When Rb5UTe5 (space group C2/m) is calculated with r2SCAN+rVV10, the net spin moment is 0.0 μB per atom.

We ran HSE06 hybrid DFT on tritin tetroxide (Sn3O4) (space group P2_1/c, no. 14) and found that its net spin moment is 0.0 μB per atom.

When C12H8Ag2FeN8 (space group C2/c, no. 15) is calculated with r2SCAN+rVV10, the net spin moment is 0.0 μB per atom.

We ran HSE06 hybrid DFT on sodium triniobate (NaNb3O8) (space group Ia-3, no. 206) and found that its net spin moment is 0.0 μB per atom.